DFT results

Q: What does r2SCAN give for Ba2Mg6PdZn (Fm-3m)?
A: The mean Ba Bader volume is 33.9 Å³, the mean Mg Bader volume is 14.8 Å³, the mean Pd Bader volume is 66.1 Å³ and the mean Zn Bader volume is 59.9 Å³.

Q: What does r2SCAN+rVV10 give for monoclinic sodium aluminum antimonide Na2Al2Sb3 (No. 14)?
A: The mean Na Bader volume is 10.9 Å³, the mean Al Bader volume is 10.7 Å³ and the mean Sb Bader volume is 50.4 Å³.

Q: What does r2SCAN+U give for monoclinic bismuth manganese tungsten oxide BiMnWO6 (No. 9)?
A: The mean Bi Bader volume is 18.2 Å³, the mean Mn Bader volume is 7.9 Å³, the mean W Bader volume is 8.6 Å³ and the mean O Bader volume is 13.8 Å³.

Q: What does r2SCAN give for Y2RhIrIn4 (Amm2)?
A: The mean Y Bader volume is 16.5 Å³, the mean Rh Bader volume is 23.6 Å³, the mean Ir Bader volume is 26.6 Å³ and the mean In Bader volume is 22.7 Å³.